Computed values

Formula, Symmetry, Method, Remark, Result
dysprosium dihydride, "Fm-3m, cubic", PBEsol, other calculations of this phase find no net moment, net magnetic moment 4.74 μB per formula unit
LiLuO2, I41/amd, HSE06, -, total magnetic moment 0.00 μB per formula unit
Sc6Bi5Te, "C2/m, monoclinic", r2SCAN+rVV10, -, net magnetic moment 0.00 μB per formula unit
YSc2Rh, Pnma, r2SCAN, -, total spin moment 0.57 μB/formula unit
MnPtSb6, "C2/m, monoclinic", r2SCAN, -, net moment per formula unit 0.00 μB
AgInGeS4, "I-4, tetragonal", r2SCAN+rVV10, -, total spin moment 0.00 μB per formula unit
LaMgZnNbN4, "P3_1, trigonal", r2SCAN, -, total magnetic moment per formula unit 0.00 μB
SrB2O2S2, "Pbcn, orthorhombic", r2SCAN, -, magnetic moment 0.00 μB per formula unit